Calculated properties

orthorhombic V12PtGa3 [Pmmm, orthorhombic]; DFT-r2SCAN; energy above the hull (EAH) 16 meV atom⁻¹; cohesive energy 4.71 eV/atom; N(EF) 1.02 per eV per atom; bare Sommerfeld coefficient 38.6 mJ/(mol K²); mass per unit volume 7.72 g/cm^3; DFT+SOC formation energy -0.320 eV/atom